compound	symmetry	theory	volume of the conventional unit cell (hexagonal axes) [Å³]	number of atoms in the cell
rhombohedral GST124 (GeSb₂Te₄)	#160	rev-vdW-DF2	655.1	21